Simulation summary

Formula, Space group, Functional, Magnetic moment per atom [μB/atom]
HeCoF3, P4/mbm, r²SCAN+U, 0.00